SrCr2Si2O8 in P-3c1, no. 165 by PBE+U -> unit cell volume 391.8 Å³, number of atoms in the cell 26
Sn2S3Se in C2/m, no. 12 by rev-vdW-DF2 -> unit cell volume 575.2 Å³, number of formula units Z 4
K2FeCoSe4 in C2, no. 5 by PBE -> unit cell volume (Z = 2) 439.1 Å³
In2Al5GaP6Sb2 in Pm, no. 6 by PBEsol -> unit cell volume 378.0 Å³, number of formula units Z 1, volume per atom 23.62 Å³
TlGaSeTe in Cm by LDA -> unit cell volume (8 atoms) 210.0 Å³
Ta2NbCN2 in Amm2, no. 38 by MACE-MPA-0 (machine-learned potential) -> unit cell volume 138.8 Å³, number of formula units Z 2, volume per atom 11.57 Å³
Mg2Pd3Sb in P-3m1, no. 164 by r2SCAN -> unit cell volume 99.42 Å³, number of formula units Z 1
BaTi5Al3 in P21/m, no. 11 by r2SCAN -> unit cell volume (18 atoms) 384.7 Å³
RbAgH2 in Immm, no. 71 by r2SCAN -> unit cell volume (Z = 4) 328.0 Å³
zinc blende gallium(III) antimonide by LDA -> unit cell volume 222.1 Å³, number of formula units Z 4
orthorhombic samarium monoaluminate by PBE -> unit cell volume 215.0 Å³, number of atoms in the cell 20
InGaAsSb in Pmn21, no. 31 by r2SCAN -> unit cell volume 228.0 Å³, number of atoms in the cell 8